Calculated properties

At the r²SCAN level, BaNi$_{2}$Sb$_{2}$ (barium nickel antimonide) (C2/m, no. 12) shows an elastic constant C$_{11}$ of 62.1 GPa, an elastic constant C$_{12}$ of 28.9 GPa, an elastic constant C$_{13}$ of 31.4 GPa, an elastic constant C$_{22}$ of 132 GPa, an elastic constant C$_{23}$ of 60.5 GPa and an elastic constant C$_{33}$ of 95.7 GPa.

At the r²SCAN level, Y$_{3}$MgNi$_{14}$ intermetallic (R3m, no. 160) shows an elastic constant C$_{11}$ of 242 GPa, an elastic constant C$_{12}$ of 115 GPa, an elastic constant C$_{13}$ of 94.4 GPa, an elastic constant C$_{33}$ of 273 GPa, an elastic constant C$_{44}$ of 67.1 GPa and an elastic constant C$_{14}$ of 9.6 GPa.

According to r2SCAN+rVV10, C$_{9}$H$_{10}$NO$_{12}$Pr (P-1, no. 2) has an elastic constant C$_{24}$ of 3.8 GPa, an elastic constant C$_{25}$ of 0.8 GPa, an elastic constant C$_{26}$ of -16.6 GPa, an elastic constant C$_{34}$ of -2.4 GPa, an elastic constant C$_{35}$ of -29.3 GPa and an elastic constant C$_{36}$ of -1.5 GPa.

According to r²SCAN, CaYZn$_{2}$Al$_{2}$ intermetallic (P-3m1, no. 164) has an elastic constant C$_{11}$ of 149 GPa, an elastic constant C$_{12}$ of 18.8 GPa, an elastic constant C$_{13}$ of 31.6 GPa, an elastic constant C$_{33}$ of 70.1 GPa, an elastic constant C$_{44}$ of 38.7 GPa and an elastic constant C$_{14}$ of 3.3 GPa.

According to r²SCAN, α-manganese telluride has an elastic constant C$_{11}$ of 88.2 GPa, an elastic constant C$_{12}$ of 38.7 GPa, an elastic constant C$_{13}$ of 35.0 GPa, an elastic constant C$_{33}$ of 93.5 GPa and an elastic constant C$_{44}$ of 23.5 GPa.

At the r2SCAN+U level, BaMn(PO$_{4}$)$_{2}$ (P-3, no. 147) shows an elastic constant C$_{11}$ of 146 GPa, an elastic constant C$_{12}$ of 16.6 GPa, an elastic constant C$_{13}$ of 40.8 GPa, an elastic constant C$_{33}$ of 92.1 GPa, an elastic constant C$_{44}$ of 50.5 GPa and an elastic constant C$_{14}$ of 3.3 GPa.

At the r2SCAN+U level, Mg(VO)$_{2}$(PO$_{4}$)$_{2}$ (C2/m, no. 12) shows an elastic constant C$_{46}$ of 16.3 GPa.

At the r2SCAN+rVV10 level, Cd3ZnTe4 (P-43m) shows an elastic constant C$_{11}$ of 57.5 GPa, an elastic constant C$_{12}$ of 38.5 GPa and an elastic constant C$_{44}$ of 21.8 GPa.

According to r²SCAN, TaAl$_{28}$ intermetallic (I-43m, no. 217) has an elastic constant C$_{11}$ of 150 GPa, an elastic constant C$_{12}$ of 62.4 GPa and an elastic constant C$_{44}$ of 10.6 GPa.

At the r²SCAN level, Ca$_{2}$CoNi$_{3}$As$_{4}$ (calcium cobalt nickel arsenide) (P-4m2, no. 115) shows an elastic constant C$_{11}$ of 164 GPa, an elastic constant C$_{12}$ of 67.2 GPa, an elastic constant C$_{13}$ of 81.8 GPa, an elastic constant C$_{33}$ of 175 GPa, an elastic constant C$_{44}$ of 54.5 GPa and an elastic constant C$_{66}$ of 41.7 GPa.

At the r²SCAN level, VCr$_{2}$Rh$_{9}$ intermetallic (P4/mmm, no. 123) shows an elastic constant C$_{11}$ of 379 GPa, an elastic constant C$_{12}$ of 172 GPa, an elastic constant C$_{13}$ of 173 GPa, an elastic constant C$_{33}$ of 375 GPa, an elastic constant C$_{44}$ of 185 GPa and an elastic constant C$_{66}$ of 191 GPa.

According to r²SCAN, Y$_{2}$Cr$_{2}$C$_{3}$ (yttrium chromium carbide) (C2/m, no. 12) has an elastic constant C$_{11}$ of 258 GPa, an elastic constant C$_{12}$ of 92.9 GPa, an elastic constant C$_{13}$ of 103 GPa, an elastic constant C$_{22}$ of 253 GPa, an elastic constant C$_{23}$ of 102 GPa and an elastic constant C$_{33}$ of 283 GPa.